Calculated properties

## MgLaGe (P4/nmm), (001) surface plane, outermost layer La, subsurface Ge
r2SCAN meta-GGA results
E_surf: 0.8 J/m²

## NaIn2GaI4 (P2/m), +1.5% uniaxial strain along [001], other dimensions held
GGA-PBEsol results
remark: without LO-TO splitting
ω_max(Γ): 128 cm-1

## TiCe3Sb5 (P63/mcm)
r2SCAN+rVV10 results
shear elastic modulus: 39.2 GPa
modulus of elasticity: 97.9 GPa
Poisson coefficient: 0.25
calculated density: 7.47 g/cm^3
bulk modulus B: 64.9 GPa
universal elastic anisotropy (AU): 0.04

## ZnMn4Nb (F-43m)
r2SCAN meta-GGA results
Nb 4d PDOS at EF (states/eV/Nb atom): 0.56
Mn 3d PDOS at EF (states/eV/Mn atom): 0.51
Zn 3d PDOS at EF (states/eV/Zn atom): 0.013

## Pd13Co2Ti2Hf3 (P4/mmm)
PBEsol+DMFT at 600 K with a fixed double counting results
magnetic-ion contribution to the states at the poorer edge of the DMFT gap (0 if there is no gap or a wide band sets it): 0.00 %

## Cs3Ag2CdBr9 (P-3m1)
r2SCAN+rVV10 results
worst-axis ρ0λ: 98.7 ×10⁻¹⁶ Ω m²

## BaPd2Cd (Pmmn)
r2SCAN+rVV10 results
magnetization M: 0.0 μ_B/atom

## WPr3O6Cl3 (P63/m)
r2SCAN meta-GGA results
average Pr Bader charge: 2.27 e
average W Bader charge: 3.07 e
average O Bader charge: -1.27 e
average Cl Bader charge: -0.76 e

## GaAlTeSSe (Pc), +2.25% shear strain between [100] and [010]
HSE06 hybrid DFT results
computed electronic band gap: 2.7 eV

## MnSiB (P21/m)
r2SCAN meta-GGA results
lightness in the CIE L*a*b* color space: 75
a* value: -2
yellowness (b*): 2
CIELAB chroma C*: 3

## Ir6NiCr5 (Immm)
r2SCAN meta-GGA results
worst-axis ρ0λ: 20.8 ×10⁻¹⁶ Ω m²

## AuNiHf4P2 (Pm)
r2SCAN meta-GGA results
bandgap calculated with spin–orbit coupling (SOC): 0.00 eV